DFT results

1. Cs$_4$Ru$_2$OCl$_{10}$ [Pbca, no. 61]: r2SCAN+rVV10 magnitude of C$_Q$(O) 0.509 MHz, frequency of the uppermost O NQR line 0.151 MHz
2. copper chromium tantalum oxide CuCrTaO$_6$ [P4$_2$nm, no. 102]: r2SCAN+U magnitude of C$_Q$(Cr) 25.6 MHz, frequency of the uppermost Cr NQR line 13.4 MHz, EFG V$_{zz}$ (Ta) 14.2 ×10²¹ V/m², EFG asymmetry parameter η at the Ta site 0.15, magnitude of C$_Q$(Ta) 1087 MHz, frequency of the uppermost Ta NQR line 232 MHz
3. Hf2TiNbC4 [P2/m]: r2SCAN meta-GGA magnitude of C$_Q$(Nb) 11.9 MHz, frequency of the uppermost Nb NQR line 1.82 MHz
4. Ti4C2SeS [P-6m2]: r2SCAN meta-GGA magnitude of C$_Q$(S) 3.24 MHz, frequency of the uppermost S NQR line 1.62 MHz
5. Ca$_2$GeB$_2$O$_7$ [P$\bar{4}$2$_1$m, no. 113]: r2SCAN meta-GGA magnitude of C$_Q$(Ge) 25.4 MHz, frequency of the uppermost Ge NQR line 4.23 MHz, EFG V$_{zz}$ (B) -1.31 ×10²¹ V/m², EFG asymmetry parameter η at the B site 0.47, magnitude of C$_Q$(B) 1.28 MHz, frequency of the uppermost B NQR line 0.665 MHz
6. HfZr3Sb2 [P-4m2]: r2SCAN meta-GGA magnitude of C$_Q$(Sb) 27.7 MHz, frequency of the uppermost Sb NQR line 7.62 MHz
7. potassium sodium aluminum oxide KNa$_2$AlO$_3$ [Pnma, no. 62]: r2SCAN meta-GGA magnitude of C$_Q$(Na) 2.63 MHz, frequency of the uppermost Na NQR line 1.34 MHz, EFG V$_{zz}$ (Al) -2.34 ×10²¹ V/m², EFG asymmetry parameter η at the Al site 0.15, magnitude of C$_Q$(Al) 8.29 MHz, frequency of the uppermost Al NQR line 2.47 MHz
8. La2Ni4ZnSn3 [P-4m2]: r2SCAN meta-GGA magnitude of C$_Q$(Zn) 10.3 MHz, frequency of the uppermost Zn NQR line 3.09 MHz
9. rubidium magnesium indium bromide Rb$_2$Mg$_2$InBr$_7$ [I4/mmm, no. 139]: r2SCAN+rVV10 magnitude of C$_Q$(Mg) 1.42 MHz, frequency of the uppermost Mg NQR line 0.425 MHz, EFG V$_{zz}$ (In) 0.22 ×10²¹ V/m², EFG asymmetry parameter η at the In site 0.00, magnitude of C$_Q$(In) 4.01 MHz, frequency of the uppermost In NQR line 0.669 MHz
10. HfZrCSb [P6$_3$mc, no. 186]: r2SCAN meta-GGA magnitude of C$_Q$(Zr) 10.6 MHz, frequency of the uppermost Zr NQR line 3.18 MHz, EFG V$_{zz}$ (C) 0.08 ×10²¹ V/m², EFG asymmetry parameter η at the C site 0.00, EFG V$_{zz}$ (Sb) -18.7 ×10²¹ V/m², EFG asymmetry parameter η at the Sb site 0.00
11. MgCrIn$_5$ intermetallic [P4/mmm, no. 123]: r2SCAN meta-GGA magnitude of C$_Q$(Cr) 0.352 MHz, frequency of the uppermost Cr NQR line 0.176 MHz
12. V$_4$CoRh$_4$ intermetallic [I4/mmm, no. 139]: r2SCAN meta-GGA magnitude of C$_Q$(Co) 37.1 MHz, frequency of the uppermost Co NQR line 7.94 MHz, EFG V$_{zz}$ (Rh) -3.07 ×10²¹ V/m², EFG asymmetry parameter η at the Rh site 0.39
13. Ca$_2$LaGeN [P4/mmm, no. 123]: r2SCAN meta-GGA magnitude of C$_Q$(La) 140 MHz, frequency of the uppermost La NQR line 30.0 MHz, EFG V$_{zz}$ (Ge) 1.86 ×10²¹ V/m², EFG asymmetry parameter η at the Ge site 0.00, magnitude of C$_Q$(Ge) 8.82 MHz, frequency of the uppermost Ge NQR line 1.47 MHz
14. calcium titanium niobium nitride Ca$_2$TiNbN$_4$ [P2/m, no. 10]: r2SCAN meta-GGA magnitude of C$_Q$(Nb) 14.7 MHz, frequency of the uppermost Nb NQR line 2.35 MHz
15. C12H16CaCl2N4O4 [C2/c]: r2SCAN+rVV10 magnitude of C$_Q$(Cl) 4.29 MHz, frequency of the uppermost Cl NQR line 2.29 MHz
16. calcium magnesium oxide Ca$_2$MgO$_3$ [Immm, no. 71]: r2SCAN meta-GGA magnitude of C$_Q$(Mg) 6.20 MHz, frequency of the uppermost Mg NQR line 1.76 MHz